DFT results

At the DFT (r2SCAN) level, monoclinic FeCoPd3 (P2_1/m) shows an energy above hull of 62 meV/atom, a cohesive energy of 4.41 eV/atom, a states at Fermi level of 0.60 per eV per atom, an unenhanced Sommerfeld coefficient of 7.10 mJ/(mol K²) and a density of 10.48 g/cm³.

According to DFT (r2SCAN), tetragonal LaIr2Ga2 (I4/mmm) has an energy above hull of 0.0 meV/atom, a cohesive energy of 5.59 eV/atom, a states at Fermi level of 0.41 per eV per atom, an unenhanced Sommerfeld coefficient of 4.85 mJ/(mol K²), a density of 11.69 g/cm³ and a formation energy with spin-orbit coupling of -0.804 eV/atom.

At the DFT (r2SCAN) level, tetragonal La2Rh5GaB2 (P4/mbm) shows an energy above hull of 101 meV/atom, a cohesive energy of 5.72 eV/atom, a states at Fermi level of 0.35 per eV per atom, an unenhanced Sommerfeld coefficient of 8.3 mJ/(mol K²) and a density of 9.65 g/cm³.

According to DFT (r2SCAN), orthorhombic Ni5Al2Si (Pbam) has an energy above hull of 0.0 meV/atom, a cohesive energy of 4.95 eV/atom, a states at Fermi level of 0.60 per eV per atom, an unenhanced Sommerfeld coefficient of 11.36 mJ/(mol K²) and a density of 7.03 g/cm³.

At the DFT (r2SCAN) level, YMn6Co6 (Immm) shows an energy above hull of 119 meV/atom, a cohesive energy of 4.07 eV/atom, a states at Fermi level of 0.68 per eV per atom, an unenhanced Sommerfeld coefficient of 20.7 mJ/(mol K²) and a density of 7.31 g/cm³.

At the DFT (r2SCAN) level, tetragonal VCoPt6 (P4/mmm) shows an energy above hull of 0.0 meV/atom, a cohesive energy of 5.79 eV/atom, a states at Fermi level of 0.84 per eV per atom, an unenhanced Sommerfeld coefficient of 15.76 mJ/(mol K²), a density of 18.22 g/cm³ and a formation energy with spin-orbit coupling of -0.335 eV/atom.

At the DFT (r2SCAN) level, Zr2Fe7 (C2/m) shows an energy above hull of 29 meV/atom, a cohesive energy of 5.01 eV/atom, a states at Fermi level of 0.57 per eV per atom, an unenhanced Sommerfeld coefficient of 12.15 mJ/(mol K²) and a density of 7.55 g/cm³.

According to DFT (r2SCAN), tetragonal MnFe2Pt9 (P4/mmm) has an energy above hull of 1 meV/atom, a cohesive energy of 5.68 eV/atom, a states at Fermi level of 0.61 per eV per atom, an unenhanced Sommerfeld coefficient of 17.3 mJ/(mol K²), a density of 17.99 g/cm³ and a formation energy with spin-orbit coupling of -0.353 eV/atom.